Calculated properties

r²SCAN+rVV10 shifted to the HSE06 gap predicts that Cl6ILi2Na in P1, No. 1 has an onset of direct absorption at 1 per μm of 3.31 eV, a calculated onset above band gap of 0.17 eV, an onset of direct absorption at 10 per μm of 3.74 eV, a direct absorption at 589 nm of 0.00 per μm and an efficiency of an ideal solar cell 0.5 μm thick by direct absorption of 2.1 %. r²SCAN+rVV10 shifted to the HSE06 gap gives C14H15Cl2NS in P-1 an onset of direct absorption at 1 per μm of 4.51 eV, a calculated onset above band gap of 0.11 eV, an onset of direct absorption at 10 per μm of 5.02 eV, a direct absorption at 589 nm of 0.00 per μm and an efficiency of an ideal solar cell 0.5 μm thick by direct absorption of 0.0 %. r²SCAN shifted to the HSE06 gap with spin–orbit coupling gives Bi4La2O9 in P-3c1, No. 165 an onset of direct absorption at 1 per μm of 3.16 eV, a calculated onset above band gap of 0.46 eV, an onset of direct absorption at 10 per μm of 3.51 eV, a direct absorption at 589 nm of 0.00 per μm and an efficiency of an ideal solar cell 0.5 μm thick by direct absorption of 2.9 %. r²SCAN+rVV10 shifted to the HSE06 gap predicts that I2InRb in R-3m, No. 166 has an onset of direct absorption at 1 per μm of 3.36 eV, a calculated onset above band gap of 0.15 eV, an onset of direct absorption at 10 per μm of 3.81 eV, a direct absorption at 589 nm of 0.00 per μm and an efficiency of an ideal solar cell 0.5 μm thick by direct absorption of 2.0 %. r²SCAN shifted to the HSE06 gap predicts that Ag2O7S2 in P-1, No. 2 has an onset of direct absorption at 1 per μm of 5.28 eV, a calculated onset above band gap of 0.84 eV, an onset of direct absorption at 10 per μm of 7.46 eV, a direct absorption at 589 nm of 0.00 per μm and an efficiency of an ideal solar cell 0.5 μm thick by direct absorption of 0.0 %. r²SCAN+U shifted to the HSE06 gap gives BaZnMoF7 in P21/c an onset of direct absorption at 1 per μm of 5.17 eV, a calculated onset above band gap of 0.63 eV, an onset of direct absorption at 10 per μm of 7.53 eV, a direct absorption at 589 nm of 0.00 per μm and an efficiency of an ideal solar cell 0.5 μm thick by direct absorption of 0.0 %. r²SCAN shifted to the HSE06 gap gives As2CaH4O8 in P-1, No. 2 an onset of direct absorption at 1 per μm of 6.25 eV, a calculated onset above band gap of 0.16 eV, an onset of direct absorption at 10 per μm of 7.03 eV, a direct absorption at 589 nm of 0.00 per μm and an efficiency of an ideal solar cell 0.5 μm thick by direct absorption of 0.0 %. r²SCAN shifted to the HSE06 gap gives AcCuOS in P4/nmm, No. 129 an onset of direct absorption at 1 per μm of 2.96 eV, a calculated onset above band gap of 0.15 eV, an onset of direct absorption at 10 per μm of 3.63 eV, a direct absorption at 589 nm of 0.00 per μm and an efficiency of an ideal solar cell 0.5 μm thick by direct absorption of 4.8 %.